Crystal & Method & Remark & n-type Schottky barrier [eV] & p-type Schottky barrier [eV] \\
\hline
1L-α-In₂Se₃ (tetrahedral In down)/TaS₂ interface & r²SCAN+rVV10 with HSE06 band edges & this method failed a lab check: a barrier's change between two contacts, against spectra & 1.34 & 0.202 \\
Mg/InP(110) interface & r²SCAN with HSE06 band edges & this method failed a lab check: a barrier's change between two contacts on one III–V crystal; this method failed a lab check: a barrier's change between two nitrides or other such compounds on Si or Ge & 0.0296 & 1.31 \\